- Sr2AlIrO6 [Fm-3m]: r²SCAN G-modulus 102 GPa, elastic modulus (E) 259 GPa, Poisson's ratio ν 0.27, D_calc 7.11 g/cm3, bulk modulus 189 GPa, A^U 0.01
- CaPd3 [Pm-3m]: r²SCAN ΔHf -0.52 eV/atom